## tetragonal Ru2NbHf3 in P4/mmm, tetragonal
r2SCAN meta-GGA results
D(EF) with spin-orbit interaction: 0.63 per eV per atom
E_coh with spin-orbit coupling: 6.65 eV/atom

## Cu2ZnSiSe0.417S3.583 in Pmn2_1, orthorhombic, randomly substituted solid solution
HSE06 hybrid DFT results
calculated band gap including spin-orbit coupling: 2.55 eV
calculated band-gap bowing: 0.10 eV

## amorphous Sc2O3, interstitial Ag, mean over sites
HSE06 hybrid DFT results
remark: this method missed its lab check; a learned potential made the glass
vertical trap level above the valence band edge for q = +3 → +2: 2.54 eV
vertical defect level below Ec, charge state +3 to +2: 2.98 eV
vertical trap level above the valence band edge for q = +2 → +1: 2.41 eV
vertical defect level below Ec, charge state +2 to +1: 3.07 eV
vertical trap level above the valence band edge for q = +1 → +2: -0.09 eV
vertical defect level below Ec, charge state +1 to +2: 5.61 eV

## rhombohedral Ti2Pb2BaO7 in R32, rhombohedral
HSE06 hybrid DFT results
calculated smallest valence-to-conduction band separation at the same k-point: 4.82 eV
calculated band gap including spin-orbit coupling: 4.11 eV
calculated minimum direct band gap with spin-orbit coupling: 4.44 eV

## rhombohedral Ba2MgB2O6 in R-3m, rhombohedral, Dy_{Ba}
r²SCAN with HSE06 band edges results
number of unpaired non-4f electrons (q = +1): 0.00
number of unpaired non-4f electrons (q = 0): 1
number of unpaired non-4f electrons (q = -1): 0.00
number of unpaired non-4f electrons (q = -2): 1

## trigonal CaSr2Te3 in P-3m1, trigonal
SCAN results
calculated energy gap: 2.05 eV

## monoclinic Cs4SiCN4 in C2/m, monoclinic
DFT (PBEsol) results
remark: doubtful
static dielectric constant: 11.3

## a-La0.6Mg0.4O1.3/4H-SiC interface
dielectric-dependent PBE0 results
remark: a learned potential made the glass
calculated band-gap energy of the gate insulator: 5.318 eV

## tetragonal Ru5V4Ti in P4/mmm, tetragonal
r2SCAN meta-GGA results
magnetic moment on the titanium atom: 0.08 μB

## Fm-3m hafnium oxide (111)/Fm-3m strontium fluoride (111) junction
r²SCAN+rVV10 results
ideal work of separation (W_sep): 0.64 J/m²
minimum interfacial distance: 2.09 angstrom
interface dipole: 1.13 eV

## chalcopyrite ZnGeP2 in I-42d, interstitial P, in the growth that favours it most
r²SCAN with HSE06 band edges results
formation energy (EF = Eg/2): 3.40 eV

## triclinic ScNi8B15O32 in P1, triclinic
r²SCAN+U results
B0: 197 GPa

## Fe2P-type Pt2Ge
r2SCAN meta-GGA results
remark: has imaginary modes
wavenumber of the most imaginary phonon mode: -24 cm-1
max. phonon frequency: 262 cm-1

## orthorhombic Rh6AlHf2Sc3 in Immm, orthorhombic
MACE-MPA-0 (machine-learned potential) results
lowest ω_opt(Γ) (< 0 if imaginary): 78.11 cm-1

## ScFe4Al in F-43m
r2SCAN meta-GGA results
density of electronic states at εF: 1.08 per eV per atom

## trigonal SnPbRa in P3m1, trigonal
r2SCAN meta-GGA results
ΔHf: -0.58 eV/atom